Simulation summary

PBEsol+DMFT predicts that VAl [P2<sub>1</sub>/m] has a coefficient of the T-linear term in the electronic heat capacity of 5.086 mJ/(mol K²).
PBEsol+DMFT predicts that Pd<sub>3</sub>In [Fm-3m] (in the Pd<sub>3</sub>Al lattice) has a coefficient of the T-linear term in the electronic heat capacity of 3.068 mJ/(mol K²).
PBEsol+DMFT predicts that γ′-trinickel aluminide (Ni3Al) (uniaxially strained by -1.6% along [111]) has a coefficient of the T-linear term in the electronic heat capacity of 20.320 mJ/(mol K²). In the lab, unstrained Ni3Al (Cu3Au type, Pm-3m) shows a Sommerfeld coefficient of 10.74 ×10⁻⁴ k_B/K per atom (zero field, fit with T^2 ln T spin-fluctuation term, heat capacity).
PBEsol+DMFT gives the (010) surface of Nb3Pd [Cmmm] (6.6 Å film) a coefficient of the T-linear term in the electronic heat capacity of 10.280 mJ/(mol K²).